Computed values

With DFT (r2SCAN), we obtain for Fe10SnGe [C2/m] (remark: another spin order may be lower) a magnetic moment of 25.92 μB per formula unit. With BEEF-vdW, we obtain for LaOs4Sb12 [Im-3] a magnetic moment of 0.00 μB per formula unit. With DFT (r2SCAN), we obtain for CuZr₄C₂ [P6₃/mmc] a magnetic moment of 0.00 μB per formula unit. Calculations on CeTl₂P₂S₇ [P2₁/c] with r2SCAN0 yield a magnetic moment of 1.00 μB per formula unit. With DFT (r2SCAN), we obtain for ThGd₂O₂N₂ [R3̄m] a magnetic moment of 0.00 μB per formula unit. With DFT (r2SCAN), we obtain for NiMo₇Sc₂ [P4/mmm] a magnetic moment of 0.00 μB per formula unit. With hybrid DFT (HSE06), we obtain for BaSrTiRuO6 [F-43m] (remark: another spin order may be lower) a magnetic moment of 2.0 μB per formula unit. Calculations on SnBaN₂ [R3̄m] with DFT (r2SCAN) yield a magnetic moment of 0.00 μB per formula unit. Calculations on Al₆In₅SmO₁₈ [Pmc2₁] with hybrid DFT (HSE06) (remark: 4f moments left out) yield a magnetic moment of 0.00 μB per formula unit. Calculations on Co₂Cs₃O₅ [P2₁2₁2₁] with r2SCAN+U yield a magnetic moment of 1.0 μB per formula unit. With HSEsol, we obtain for Ge₂SeS₃ [I4̄2d] a magnetic moment of 0.00 μB per formula unit. With r2SCANh, we obtain for SnHfBa₂O₆ [Fm3̄m] a magnetic moment of 0.00 μB per formula unit. With DFT (r2SCAN), we obtain for Co₇Ti₄Si₄ [P4̄m2] (remark: the magnetic order is undecided) a magnetic moment of 5.09 μB per formula unit. With DFT (PBEsol), we obtain for Ir2Ni10Cu3Au [Pmmm] (remark: doubtful; another spin order may be lower) a magnetic moment of 2.30 μB per formula unit. Calculations on Pd₂Fe₅V [I4/mmm] with DFT (PBEsol) (remark: doubtful; another spin order may be lower) yield a magnetic moment of 10.55 μB per formula unit. Calculations on CsIrS₂O₈ [P3̄] with hybrid DFT (HSE06) yield a magnetic moment of 0.00 μB per formula unit. With DFT (PBEsol), we obtain for CoMg₅S₆ [C2/m] (remark: another spin order may be lower) a magnetic moment of 2.91 μB per formula unit. Calculations on MnHgSeTe [P4̄m2] with LAK (remark: not the ground state) yield a magnetic moment of 5.0 μB per formula unit. Calculations on InBi₂S₄Cl [C2/m] with r2SCAN+rVV10 yield a magnetic moment of 0.00 μB per formula unit. With SCAN+rVV10, we obtain for Fe₁₃Ge₃ [Pm3̄m] a magnetic moment of 33.16 μB per formula unit. With DFT (r2SCAN), we obtain for Ru₄MnSr₁₀O₂₀ [I4/mmm] (remark: the magnetic order is undecided) a magnetic moment of 0.00 μB per formula unit. Calculations on PdCuNi₅Ir [Immm] with DFT (PBEsol) (remark: doubtful; another spin order may be lower) yield a magnetic moment of 2.1 μB per formula unit. Calculations on Ni₁₅Fe₄Si [P4/mmm] with DFT (r2SCAN) yield a magnetic moment of 22.11 μB per formula unit. Calculations on Sr15LaBi12Br4 [I4/mmm] with r2SCAN+rVV10 (remark: the magnetic order is undecided) yield a magnetic moment of 0.00 μB per formula unit. With hybrid DFT (HSE06), we obtain for CoCuAl [P3m1] (remark: another spin order may be lower) a magnetic moment of 1.90 μB per formula unit. With DFT (r2SCAN), we obtain for MnMo₄V₅ [P4/mmm] a magnetic moment of 0.37 μB per formula unit. With r2SCAN+U, we obtain for CoMgBiO₅ [P2₁/c] a magnetic moment of 0.00 μB per formula unit. Calculations on MoNiBa₂O₆ [P3̄m1] with r2SCAN+U yield a magnetic moment of 0.00 μB per formula unit. Calculations on Sn₅Ni₂Sr₁₂ [P6̄] with DFT (r2SCAN) yield a magnetic moment of 0.44 μB per formula unit. Calculations on AlMnLa₂O₆ [P4/mmm] with DFT (PBEsol) (remark: doubtful; other calculations of this phase find no net moment) yield a magnetic moment of 3.50 μB per formula unit. Calculations on GdBiBr6 [C2] with r2SCAN+rVV10 (remark: the magnetic order is undecided) yield a magnetic moment of 7.00 μB per formula unit. Calculations on PtNiMn₂Sb₂ [R3m] with DFT (r2SCAN) yield a magnetic moment of 8.24 μB per formula unit.